Simulation summary

Q: What does PET-MAD-S 1.6+D3(BJ) (machine-learned potential) give for Ga₈P₇As in F4̄3m?
A: The unit cell volume is 1294 Å³ and the number of formula units Z is 4.